{"compound": "monoclinic Sr2Zn2In2GaPb3", "space_group": "C2", "method": "hybrid DFT (HSE06)", "electronic DOS in a window of about ±0.2 eV centered on the Fermi energy [states/eV per atom]": 0.271}
{"compound": "tetragonal YFe4As2", "space_group": "P4_2/mnm", "system": "substitutional Si impurity at the As site, 1 in 8", "method": "DFT (r2SCAN)", "a-axis length [Å]": 7.558, "c [Å]": 3.718, "doped-site bond distance d_avg, averaged over the 6 nearest neighbours [Å]": 2.402, "relative change in mean atomic volume [%]": -0.226}
{"compound": "B-Ta2O5", "space_group": "C2/c", "system": "at 9 GPa", "method": "HSE06+BSE", "binding energy E_bind of the lowest momentum-direct exciton [eV]": 0.541, "lowest bright exciton energy [eV]": 4.582, "n(589 nm) with excitonic effects": 2.428, "lab value": "Ta2O5 (phase not stated) at ambient pressure: refractive index = 2.27 (at 488 nm)"}
{"compound": "orthorhombic GeAsSe (001)/monoclinic TaON (100) heterostructure", "method": "r2SCAN+rVV10 with HSE06 band edges", "valence band discontinuity ΔEv (positive if higher in GeAsSe) [eV]": 1.32, "conduction band discontinuity ΔEc (positive if higher in GeAsSe) [eV]": 0.524}
{"compound": "1T-NbTe2", "method": "DFT (LDA)", "remark": "doubtful: it includes the strain energy of another functional's geometry", "energy per atom referenced to the C2/m structure [meV atom⁻¹]": 45.25}
{"compound": "rhombohedral RbZn2(BO3)Cl2", "space_group": "R32", "method": "DFT (r2SCAN)", "remark": "signs depend on the cell's orientation", "electro-optic coefficient r11 [pm/V]": 0.52, "electro-optic coefficient r41 [pm/V]": -0.08}
{"compound": "trigonal CsHgNbCl6", "space_group": "P312", "method": "r2SCAN+rVV10", "convex hull distance ΔE_hull [meV atom⁻¹]": 124, "cohesive energy per atom [eV per atom]": 3.32, "theoretical density [g/cc]": 3.34, "spin-orbit-corrected formation energy per atom [eV per atom]": -1.518}
{"compound": "cubic Mg6CoO8", "space_group": "Fm-3m", "method": "r2SCAN+U", "max. atomic moment [μB]": 1.05, "μ_0M_s [T]": 0.00, "energy of the lowest non-ferromagnetic order relative to the ferromagnetic state [meV per magnetic atom]": -1}
{"compound": "orthorhombic Nb6GaSn", "space_group": "Amm2", "method": "DFT (r2SCAN)", "DOS(EF) [per eV per atom]": 0.56}
{"compound": "La3Cu4Ge4", "space_group": "Immm", "method": "DFT (r2SCAN)", "Cu–Cu nearest-neighbor distance [Å]": 2.46, "Ge–Ge nearest-neighbor distance [Å]": 2.50, "minimum Cu–Ge interatomic distance [Å]": 2.53, "minimum La–Ge interatomic distance [Å]": 3.08}
{"compound": "C15 ZrW2 (100) grown on rock-salt CdO (100)", "method": "r2SCAN+rVV10", "minimum distance across the interface d_min [Å]": 1.95, "interface dipole [eV]": 0.05}
{"compound": "monoclinic NaY(CO3)2", "space_group": "C2/c", "method": "DFT (r2SCAN)", "main component Vzz of the EFG tensor at Na [×10²¹ V/m²]": -0.74, "Na-site field-gradient asymmetry parameter": 0.31, "Na quadrupolar coupling constant CQ (absolute value) [MHz]": 1.85, "highest nuclear quadrupole resonance frequency of sodium [MHz]": 0.940, "main component Vzz of the EFG tensor at Y [×10²¹ V/m²]": 5.08, "Y-site field-gradient asymmetry parameter": 0.04}
{"compound": "monoclinic YHf3Zr2N6", "space_group": "C2/m", "method": "DFT (r2SCAN)", "visible transmittance T_vis at a film thickness of 10 nm [%]": 58, "hyperbolic bandwidth [eV]": 0.00, "mean ε2 over 800–2500 nm (interband only, no Drude term)": 42}
{"compound": "orthorhombic Ca3Cu4Si4(100) surface", "space_group": "Immm", "system": "outermost layer Ca3Cu4Si4, subsurface Ca3Cu4Si4", "method": "DFT (r2SCAN)", "surface energy per unit area [J m⁻²]": 1.31}
{"compound": "orthorhombic Zr2MoO4(PO4)2", "space_group": "Pbcn", "method": "DFT (r2SCAN)", "RMS atomic displacement (P, a axis, 298 K) [Å]": 0.069, "root-mean-square displacement of phosphorus atoms along b at 298 K [Å]": 0.086, "square root of the c-axis mean-square displacement (MSD) of P at 298 K [Å]": 0.081, "RMS atomic displacement (O, a axis, 298 K) [Å]": 0.128, "root-mean-square displacement of oxygen atoms along b at 298 K [Å]": 0.133, "square root of the c-axis mean-square displacement (MSD) of O at 298 K [Å]": 0.126}
{"compound": "triclinic Te2O3F2", "space_group": "P-1", "system": "F interstitial, in the growth that favours it most", "method": "r2SCAN+rVV10 with HSE06 band edges", "formation energy (charge +1, Fermi level at VBM) [eV]": -0.48, "formation energy (charge -1, Fermi level at VBM) [eV]": 3.56}
{"compound": "orthorhombic Cs2Ni3S4", "space_group": "Fmmm", "method": "DFT (r2SCAN)", "5p orbital population per Cs atom (occupied states)": 6.0, "normalized first moment of the occupied Cs 5p projected density of states about the VBM [eV]": -8.97, "3d orbital population per Ni atom (occupied states)": 8.7, "normalized first moment of the occupied Ni 3d projected density of states about the VBM [eV]": -1.45, "3p orbital population per S atom (occupied states)": 4.8, "normalized first moment of the occupied S 3p projected density of states about the VBM [eV]": -3.61}
{"compound": "monoclinic La6Bi2PTe3", "space_group": "C2/m", "method": "r2SCAN+rVV10", "N(EF) including spin-orbit coupling [per eV per atom]": 0.41}
{"compound": "Ti3Pt5 on Si(001)", "method": "r2SCAN with HSE06 band edges", "remark": "this method failed its lab check", "electron barrier height [eV]": 0.50, "hole barrier height [eV]": 0.62}
{"compound": "amorphous Sn72W18Si10 oxide", "method": "r2SCAN+rVV10", "remark": "a learned potential made the glass", "isochoric specific heat capacity from harmonic phonons at 100 K [kJ/(kg K)]": 0.157, "isochoric specific heat capacity from harmonic phonons at 150 K [kJ/(kg K)]": 0.231, "isochoric specific heat capacity from harmonic phonons at 200 K [kJ/(kg K)]": 0.290, "isochoric specific heat capacity from harmonic phonons at 250 K [kJ/(kg K)]": 0.335, "isochoric specific heat capacity from harmonic phonons at 300 K [kJ/(kg K)]": 0.369, "isochoric specific heat capacity from harmonic phonons at 400 K [kJ/(kg K)]": 0.415}
{"compound": "trigonal Si3N4 (10-10)/cubic InSb (110) heterostructure", "method": "r2SCAN+rVV10 with HSE06 band edges", "valence band discontinuity ΔEv (positive if higher in Si3N4) [eV]": -1.79, "conduction band discontinuity ΔEc (positive if higher in Si3N4) [eV]": 4.26}
{"compound": "ZnBeTe2", "space_group": "Pna21", "method": "r2SCAN+rVV10 and r2SCAN", "remark": "signs depend on the cell's orientation", "piezoelectric coefficient e15 [C m⁻²]": -0.02, "piezoelectric coefficient e24 [C m⁻²]": -0.02, "piezoelectric coefficient e31 [C m⁻²]": -0.04, "piezoelectric coefficient e32 [C m⁻²]": -0.04, "piezoelectric coefficient e33 [C m⁻²]": 0.19}
{"compound": "Rh3Pt3Sn2", "space_group": "Pmmm", "method": "DFT (r2SCAN)", "ε2 at 0.5 eV excluding the intraband (Drude) term": 21, "ε2 at 0.75 eV excluding the intraband (Drude) term": 24, "ε2 at 1 eV excluding the intraband (Drude) term": 31, "ε2 at 1.25 eV excluding the intraband (Drude) term": 37, "ε2 at 1.5 eV excluding the intraband (Drude) term": 45, "ε2 at 2 eV excluding the intraband (Drude) term": 39}
{"compound": "trigonal YV7S14", "space_group": "P-3", "method": "hybrid DFT (HSE06)", "calculated bandgap [eV]": 1.06}